- Ba2V2O5 in P4/mmm, neutral O vacancy, O-rich: DFT-r2SCAN energy of formation 4.15 eV
- ilmenite-type manganese metagermanate, neutral oxygen vacancy, oxygen-rich environment: DFT-r2SCAN energy of formation 4.83 eV
- Hf3Ni4Ge4 (hafnium nickel germanide) in Immm, no. 71, neutral nickel vacancy, nickel-rich environment: DFT-r2SCAN energy of formation 1.27 eV
- InGaAlAs3 (indium gallium aluminum arsenide) in C2, no. 5, neutral indium antisite on the gallium site (site 1 of 2), 36 atoms per supercell, pure elements as reference: r²SCAN+D3(BJ) energy of formation 0.21 eV
- TiIr4Zn2Ga in P4/mmm, neutral Ga vacancy, 32-atom cell, from the pure elements: DFT-PBEsol energy of formation 3.64 eV
- ordered CaSn0.5Ge0.5Se2 in P2/m, no. 10, neutral tin vacancy, 32 atoms per supercell, pure elements as reference: DFT-r2SCAN energy of formation 1.11 eV
- intermetallic V3Mo2Pd in P4/mmm, no. 123, neutral palladium vacancy, 24 atoms per supercell, pure elements as reference: vdW-DF-cx (remark: doubtful: it includes the strain energy of another functional's geometry) energy of formation 2.53 eV
- Ga5AlAs6 (gallium aluminum arsenide) in P31m, no. 157, neutral arsenic vacancy (site 1 of 3), 36 atoms per supercell, pure elements as reference: DFT-HSE06 (remark: doubtful: it includes the strain energy of another functional's geometry) energy of formation 3.91 eV
- K2NiF4-type Sr2MnO4, neutral oxygen vacancy, O-rich growth conditions, 4c site at fractional coordinates (0, 0.5, 0): r²SCAN+U energy of formation 2.38 eV
- Ag2BeSnSe4 (silver beryllium tin selenide) in I-4, no. 82, neutral selenium vacancy, selenium-rich environment: r²SCAN+rVV10 energy of formation 1.67 eV
- Zr5P2Se4 in C2/m, no. 12, neutral selenium vacancy (3-fold site), 33 atoms per supercell, pure elements as reference: HSE06+D3(BJ) (remark: doubtful: it includes the strain energy of another functional's geometry) energy of formation 3.49 eV
- ordered Sn0.1Ge0.1Si0.8 in P1, no. 1, neutral silicon vacancy (site 2 of 8), 30 atoms per supercell, pure elements as reference: MACE-MPA-0 (machine-learned potential) energy of formation 1.68 eV
- InAl3P4 in R3m, neutral In-on-P antisite (site 1 of 4), 32-atom cell, from the pure elements: DFT-HSE06 (remark: doubtful: it includes the strain energy of another functional's geometry) energy of formation 3.37 eV
- Li5CuO4 (lithium copper oxide) in C2/m, no. 12, neutral copper vacancy, 40 atoms per supercell, pure elements as reference: DFT-r2SCAN energy of formation 5.70 eV
- ScGaO3 in P63cm, neutral O vacancy, O-rich: DFT-r2SCAN energy of formation 4.76 eV
- FeV3N4 (iron vanadium nitride) in P63/mmc, no. 194, neutral nitrogen vacancy, nitrogen-rich environment: DFT-r2SCAN energy of formation 2.14 eV
- Ti3O in P312, neutral Ti vacancy, site 6l at 0.33 0.01 0.58, Ti-rich: DFT-r2SCAN energy of formation 2.90 eV
- CaTiF5 (calcium titanium fluoride) in C2/c, no. 15, neutral fluorine vacancy, Wyckoff site 8f, x = 0.23, y = 0.02, z = 0.62, F-rich chemical potential: r²SCAN+U energy of formation 6.29 eV
- ZrHgS2 (zirconium mercury sulfide) in R-3m, no. 166, neutral mercury antisite on the zirconium site, 28 atoms per supercell, pure elements as reference: DFT-HSE06 (remark: doubtful: it includes the strain energy of another functional's geometry) energy of formation 5.13 eV
- Ca2Pd3Sb4 (calcium palladium antimonide) in I4/mmm, no. 139, neutral antimony vacancy (next to 2 Pd), 36 atoms per supercell, pure elements as reference: DFT-PBEsol energy of formation 1.21 eV
- Na3Ba3AsSb2 in P-62m, neutral Sb vacancy, 27-atom cell, from the pure elements: PET-OMat-S (machine-learned potential) energy of formation 3.11 eV
- Sr4Fe3IrSi4 in P-4m2, neutral Fe vacancy (site 3 of 3), 24-atom cell, from the pure elements: SOGGA (remark: doubtful: it includes the strain energy of another functional's geometry) energy of formation 1.38 eV
- intermetallic YAg9Bi2 in C2/m, no. 12, neutral yttrium antisite on the silver site (site 1 of 3), 36 atoms per supercell, pure elements as reference: DFT-r2SCAN energy of formation -1.03 eV
- MgB2C2 in Pnnm, neutral C-on-B antisite, 60-atom cell, from the pure elements: DFT-PBEsol energy of formation 1.47 eV